Simulation summary

formula; space group; theory; resistivity times mean free path along worst axis [×10⁻¹⁶ Ω m²]
Ni5CuAl4; P4/mmm; r2SCAN; 15.0
W2MoB; Cmcm; r2SCAN; 14.6